C15 YbCo2
functional: DFT-r2SCAN
ytterbium electric field gradient (Vzz): 0.00 ×10²¹ V/m²
cobalt electric field gradient (Vzz): -1.57 ×10²¹ V/m²
quadrupole asymmetry parameter for cobalt: 0.00
magnitude of the Co quadrupole coupling constant: 16.0 MHz
highest-frequency Co NQR line: 3.42 MHz